We ran r2SCAN+rVV10 on a Ti(0001)/MgTi2O5(001) stack and found that its minimum interfacial distance is 2.03 angstrom and its interface dipole potential is 0.66 eV.
We ran r2SCAN+rVV10 on a SrHg(100)/CaB2O4(101) stack and found that its minimum interfacial distance is 2.41 angstrom and its interface dipole potential is 0.71 eV.
We ran r2SCAN+rVV10 on a ScRh3(110)/GaP(110) stack and found that its minimum interfacial distance is 2.14 angstrom and its interface dipole potential is -0.371 eV.
When a W5Si3(110)/TeO2(110) stack is calculated with r2SCAN+rVV10, the minimum interfacial distance is 1.66 angstrom and the interface dipole potential is -0.282 eV.
When Pm-3m NiAl(110) on Cc Cu2GeSe3(010) is calculated with r2SCAN+rVV10, the minimum interfacial distance is 2.31 angstrom and the interface dipole potential is 0.04 eV.
When a Ti2AlC(0001)/SiC(111)B (F-43m) stack is calculated with r2SCAN+rVV10, the minimum interfacial distance is 2.29 angstrom and the interface dipole potential is -0.482 eV.
When P63/mmc Ti3SiC2(0001) on P-4m2 Ga2AsP(100) [zincblende (110)] is calculated with r2SCAN+rVV10, the minimum interfacial distance is 2.39 angstrom and the interface dipole potential is 0.39 eV.
When a ZrN(100)/Rb2SnCl6(100) stack is calculated with r2SCAN+rVV10, the minimum interfacial distance is 2.56 angstrom and the interface dipole potential is -1.55 eV.
We ran r2SCAN+rVV10 on an ErMg(100)/HfS2(0001) stack and found that its minimum interfacial distance is 2.61 angstrom and its interface dipole potential is -2.13 eV.
When a Rh(100)/InGaO3(11-20) stack is calculated with r2SCAN+rVV10, the minimum interfacial distance is 2.13 angstrom and the interface dipole potential is 1.09 eV.
We ran r2SCAN+rVV10 on Pmmn Cu3Sn(001) on P42/ncm AuBr(001) and found that its minimum interfacial distance is 3.56 angstrom and its interface dipole potential is 0.09 eV.
When a PtAl(110)/AlGaAs2(100) [zincblende (110)] stack is calculated with r2SCAN+rVV10, the minimum interfacial distance is 2.42 angstrom and the interface dipole potential is 0.22 eV.
We ran r2SCAN+rVV10 on a Co2MnSi(110)/cubic PbTiO3(110) stack and found that its minimum interfacial distance is 1.85 angstrom and its interface dipole potential is 0.79 eV.
When R-3m PdCoO2(01-12) on Cmc21 SrBi2Ta2O9(110) is calculated with r2SCAN+rVV10, the minimum interfacial distance is 1.88 angstrom and the interface dipole potential is 0.85 eV.
We ran r2SCAN+rVV10 on Fm-3m CoSi2(110) on R-3m B6P(10-11) and found that its minimum interfacial distance is 1.99 angstrom and its interface dipole potential is -0.685 eV.
We ran r2SCAN+rVV10 on a Cu(100)/monoclinic BiVO4(010) stack and found that its minimum interfacial distance is 1.98 angstrom and its interface dipole potential is -0.518 eV.
We ran r2SCAN+rVV10 on a TiRe(100)/PbPo(100) stack and found that its minimum interfacial distance is 2.75 angstrom and its interface dipole potential is 0.914 eV.
We ran r2SCAN+rVV10 on R-3m Sb(0001) on Fm-3m CdF2(111) and found that its minimum interfacial distance is 2.88 angstrom and its interface dipole potential is -0.607 eV.
When F-43m AlP(100) on I-4 ZnGa2Se4(100) is calculated with r2SCAN+rVV10, the minimum interfacial distance is 2.27 angstrom.
We ran r2SCAN+rVV10 on a Ta5Si3(110)/Cs2S3(110) stack and found that its minimum interfacial distance is 2.40 angstrom and its interface dipole potential is 1.21 eV.
We ran r2SCAN+rVV10 on Pm-3m SrTiO3(100) on F-43m CdS(100) and found that its minimum interfacial distance is 2.91 angstrom.
We ran r2SCAN+rVV10 on a Cr(100)/MgO(100) stack, lattice match 2 and found that its minimum interfacial distance is 2.42 angstrom and its interface dipole potential is 2.06 eV.
We ran r2SCAN+rVV10 on a MgAg(110)/cubic ZnS(110) stack and found that its minimum interfacial distance is 2.52 angstrom and its interface dipole potential is -0.455 eV.
When a Cu2O(110)/ZnTe(110) stack is calculated with r2SCAN+rVV10, the minimum interfacial distance is 1.98 angstrom and the interface dipole potential is -0.265 eV.